First-principles data

| Formula | Symmetry | Method | Result |
|---|---|---|---|
| Hf2Ni3Be | P63/mmc | DFT (r2SCAN) | volume of the unit cell (Z = 2) 157.7 Å³ |
| InGeP | R3m | DFT (r2SCAN) | volume of the unit cell (hexagonal axes, Z = 3) 208.9 Å³ |
| MoRe₆Co | P-6m2 | MACE-MPA-0 (machine-learned potential) | volume of the unit cell (8 atoms) 116.6 Å³ |
| Hg₃GaOF₇ | P3m1 | r²SCAN+D4 | volume of the unit cell (Z = 1) 183.7 Å³ |
| alpha-diarsenic tritelluride | - | r²SCAN+rVV10 | volume of the unit cell (Z = 4) 585.8 Å³ |
| ScZrTa2C4 | I4/mmm | DFT (r2SCAN) | volume of the unit cell (16 atoms) 188.2 Å³ |
| InSbSe₃ | Cmc2₁ | rev-vdW-DF2 | volume of the unit cell 538.5 Å³; number of atoms in the cell 20; volume per atom 26.92 Å³ |
| Al₂PAs | P-3m1 | PET-OMat-S (machine-learned potential) | volume of the unit cell 279.5 Å³; number of formula units Z 4 |
| L12 FeNi₃ | Pm-3m | PET-OMat-S (machine-learned potential) | volume of the unit cell (4 atoms) 44.03 Å³ |
| Ti3VSe3Te5 | P3m1 | r²SCAN+rVV10 | volume of the unit cell (12 atoms) 307.2 Å³ |
| manganic fluoride | P312 | r²SCAN+U | volume of the unit cell (Z = 2) 119.1 Å³; volume per atom 14.89 Å³ |
| SrAuAl4Ge2 | P4/mmm | DFT (r2SCAN) | volume of the unit cell (8 atoms) 167.5 Å³ |